## BaY$_{2}$S$_{4}$ (Pnma, #62), temperature: 300
Boltzmann equation in PET-MAD, on a structure that the potential relaxed and DFT didn't results
relative coherence contribution to the lattice thermal conductivity at room temperature (BTE, machine-learned potential): 7 %
fraction of the scattering of heat-carrying phonons arising from four-phonon (4ph) processes at room temperature in a Boltzmann transport calculation with a machine learning interatomic potential (MLIP): 4 %
thermal-conductivity-weighted median phonon mean free path at room temperature from the BTE with a machine-learning interatomic potential: 36.3 nm